Simulation summary

## TaRhPt (Imm2, orthorhombic)
DFT-HSE06 results
remark: doubtful: it relaxed to a cell whose proportions differ from the given one's by over 8%
unit cell volume (Z = 2): 92.88 Å³